| Formula | Symmetry | Method | Result |
|---|---|---|---|
| TbCrMn11 | Imm2 | DFT (PBE) | cell volume (26 atoms) 321.4 Å³; volume per atom 12.36 Å³ |
| tetragonal Hg2MgPd5 | I4/mmm | DFT (PBEsol) | volume of the unit cell (16 atoms) 255.3 Å³; volume per atom 15.96 Å³ |
| orthorhombic BaF4Fe | Cmc21 | DFT (r2SCAN) | unit cell volume 362.9 Å³; number of atoms in the cell 24 |
| cubic Ca6FNSn2 | Fm-3m | r2SCAN+SOC | unit cell volume (Z = 4) 935.0 Å³ |
| rhombohedral AgAlS2 | R3m | DFT (LDA) | conventional cell volume (hexagonal axes) 210.2 Å³; number of formula units Z 3 |
| rhombohedral In5N4P | R3m | PET-OMat-S (machine-learned potential) | cell volume (hexagonal axes, 30 atoms) 535.9 Å³; volume per atom 17.86 Å³ |
| BaSrCrRuO6 | P3m1 | DFT (r2SCAN) | unit-cell volume 376.5 Å³; number of atoms in the cell 30 |
| rhombohedral HgMg4S2Te3 | R3m | DFT (r2SCAN) | cell volume (hexagonal axes) 879.9 Å³; number of atoms in the cell 30 |
| rhombohedral Hg2MoS2Se6W3 | R-3m | r2SCAN+rVV10 | cell volume V (hexagonal axes) 1781 Å³; number of formula units Z 6; volume per atom 21.20 Å³ |
| orthorhombic Cu9Ga2Ni2Sb | Amm2 | DFT (PBE) | unit cell volume 362.0 Å³; number of formula units Z 2; volume per atom 12.93 Å³ |
| HfRuSi | P-6m2 | DFT (r2SCAN) | volume of the conventional unit cell 47.78 Å³; number of atoms in the cell 3; volume per atom 15.93 Å³ |
| monoclinic Br16Mn3Sn5 | Cm | r2SCAN+U+rVV10 | unit-cell volume 1550 Å³; number of formula units Z 2; volume per atom 32.30 Å³ |
| orthorhombic O5Ti2Y | Pmmn | r2SCAN+U | unit cell volume (Z = 2) 203.5 Å³ |
| tetragonal BC3Sc3 | P4/mmm | PET-OMat-S (machine-learned potential) | cell volume (7 atoms) 86.32 Å³; volume per atom 12.33 Å³ |
| stannite CuInS4Zn2 | I-42m | AM05 | conventional cell volume (16 atoms) 322.3 Å³ |
| AlB2-type B2Zr | - | SCAN | volume of the conventional unit cell 30.71 Å³; number of formula units Z 1 |
| Co6Zn2C | P4/mmm | DFT (PBEsol) | conventional cell volume 93.78 Å³; number of formula units Z 1; volume per atom 10.42 Å³ |
| In | Fm-3m | PET-OMAD-S (machine-learned potential) | volume of the conventional unit cell (4 atoms) 102.4 Å³ |
| rhombohedral CdPb3S5Sn | R3m | PET-OMat-S (machine-learned potential) | unit-cell volume (hexagonal axes) 759.6 Å³; number of atoms in the cell 30 |
| monoclinic Ag4Mg8Pd2SiSn | C2/m | DFT (r2SCAN) | cell volume 573.1 Å³; number of atoms in the cell 32 |
| rhombohedral AlBi3Se6 | R3m | HSE06+D3(BJ) | unit cell volume (hexagonal axes) 761.8 Å³; number of formula units Z 3 |
| Si4As7N | R3 | DFT (r2SCAN) | unit cell volume (hexagonal axes, 36 atoms) 610.8 Å³ |
| hexagonal Sn2TcZr6 | P-62m | DFT (r2SCAN) | volume of the conventional unit cell 197.3 Å³; number of formula units Z 1 |
| MnPd9In2 | P4/mmm | DFT (r2SCAN) | unit cell volume (12 atoms) 187.1 Å³ |